alpha-PbCsCl₃
functional: HSEsol
conventional cell volume: 177.8 Å³
number of formula units Z: 1

LuNaTe₂ (P6̄m2, hexagonal)
functional: GGA-PBEsol
conventional cell volume (Z = 4): 469.3 Å³

Bi4Fe2O9 (Pc)
functional: r²SCAN+U
conventional cell volume (30 atoms): 444.3 Å³
volume per atom: 14.81 Å³

Al₂AuCuTe₄ (I4̄, tetragonal)
functional: HSE06+D3
conventional cell volume (16 atoms): 438.4 Å³

Rb2BaSnF6 (R3)
functional: r2SCAN meta-GGA
conventional cell volume (hexagonal axes, 30 atoms): 621.3 Å³

CaTi2O4 (Cmcm)
functional: r2SCAN meta-GGA
conventional cell volume (Z = 4): 299.0 Å³

NaGeH (P2₁/m, monoclinic)
functional: AM05
conventional cell volume (6 atoms): 106.5 Å³

NpIn₂PbBr₈ (P2/m, monoclinic)
functional: r²SCAN+rVV10
conventional cell volume: 443.8 Å³
number of formula units Z: 1

CuSc₂Ge₃ (P6̄m2, hexagonal)
functional: r2SCAN meta-GGA
conventional cell volume (6 atoms): 103.5 Å³

AlAsGeSe (P3m1, trigonal)
functional: MACE-MPA-0+D3(BJ) (machine-learned potential)
conventional cell volume (4 atoms): 98.92 Å³
volume per atom: 24.73 Å³

Ga₄AlNP₄ (R3m, rhombohedral)
functional: DFT-LDA
conventional cell volume (hexagonal axes): 537.8 Å³
number of formula units Z: 3

Al₆GaIn₃As₆Sb₄ (C2, monoclinic)
functional: r2SCAN meta-GGA
conventional cell volume: 1083 Å³
number of atoms in the cell: 40
volume per atom: 27.09 Å³

FeSi (Pm-3m)
functional: DFT-LDA
conventional cell volume: 19.88 Å³
number of atoms in the cell: 2

Al₂Ga₂As₃Sb (C2, monoclinic)
functional: r2SCAN meta-GGA
conventional cell volume: 388.9 Å³
number of formula units Z: 2

Al₄CdP₄Se (Cm, monoclinic)
functional: r²SCANh
conventional cell volume: 434.8 Å³
number of atoms in the cell: 20

PtNb (Pnma, orthorhombic)
functional: PET-OMat-S (machine-learned potential)
conventional cell volume: 270.4 Å³
number of formula units Z: 8
volume per atom: 16.90 Å³